DFT results

[DFT (r2SCAN)] rhombohedral Ta3Sb(PO4)6 in R3: average self-force constant of Ta = 587 N/m, average self-force constant of Sb = 188 N/m, average self-force constant of P = 993 N/m, average self-force constant of O = 355 N/m
[DFT (r2SCAN)] orthorhombic Ba3Ag2Au3 in Cmcm: 5d-projected local density of states at the Fermi level per eV per barium atom = 0.57, 4d-projected local density of states at the Fermi level per eV per silver atom = 0.027, 5d-projected local density of states at the Fermi level per eV per gold atom = 0.037
[DFT (r2SCAN)] hexagonal calcium zinc oxysulfide (CaZnOS) in P63mc: atomic volume = 17.3 Å3/atom
[hybrid DFT (HSE06)] monoclinic ErMoO4F in P21/c, S_F defect (remark: further charges may be stable; 4f levels left out): (3+/1+) CTL above the VBM = 2.50 eV, (3+/1+) CTL below the CBM = 2.74 eV, (1+/1-) CTL above the VBM = 3.23 eV, (1+/1-) CTL below the CBM = 2.00 eV
[r2SCAN shifted to the HSE06 gap] triclinic K4BeO3 in P-1: long-wavelength index of refraction = 1.64, electronic contribution to the dielectric constant = 2.69, refractive index n (λ = 589 nm) = 1.67, static electronic birefringence = 0.020, 589 nm birefringence = 0.025, Abbe value = 28
[DFT (r2SCAN)] monoclinic Zr8Fe2Rh in C2/m: heat of formation = -0.10 eV atom⁻¹
[DFT (r2SCAN)] cubic CuNi5Se8 in F-43m: shortest Ni–Se distance = 2.32 Å, shortest Cu–Se distance = 2.35 Å
[r2SCAN+rVV10] Ta0.762Nb0.238Te2 in C2/m, random alloy: atomic volume = 26.7 Å3/atom
[DFT (r2SCAN)] orthorhombic Na2PdP in Cmcm: 4d-projected local density of states at the Fermi level per eV per palladium atom = 0.55, 3p-projected local density of states at the Fermi level per eV per phosphorus atom = 1.27
[DFT (r2SCAN)] tetragonal V4WFe in P4/mmm: resistivity–mean free path product along the worst axis = 25.2 ×10⁻¹⁶ Ω m²
[r2SCAN with HSE06's shift] amorphous As19Ge11Se70 (remark: a learned potential made the glass): n(1550 nm) = 2.605
[PBEsol+DMFT] Ti2Co2Ni2GaAl in P-4m2, neutral Co-on-Ti antisite (site 2 of 2), 32-atom cell: largest paramagnetic-state d-shell local moment at long times = 1.349 Bohr magnetons, largest instantaneous d-shell moment m_inst = 1.780 Bohr magnetons